First-principles data

[DFT (r2SCAN)] cubic FeRuSiTi (No. 216): average electron effective mass = 0.92 m_e
[r²SCAN+rVV10] monoclinic In2Li2SSe3 (No. 5): In 5s electron count per atom (filled states) = 1.0, occupied In 5s band centre relative to the VBM = -5.59 eV, In 5p electron count per atom (filled states) = 1.5, Se 4p electron count per atom (filled states) = 4.8, occupied Se 4p band centre relative to the VBM = -1.57 eV, S 3p electron count per atom (filled states) = 4.9
[DFT (r2SCAN)] Te4I (R-3m): v_F (rms) = 9.51 10⁵ m/s, a-axis plasma energy ħω_p = 7.24 eV, Drude plasma frequency for E ∥ b = 7.24 eV, plasma frequency along the c axis = 5.36 eV
[r²SCAN+rVV10] tetragonal BaSr4Te5 (No. 139): ΔH_f = -2.0 eV atom⁻¹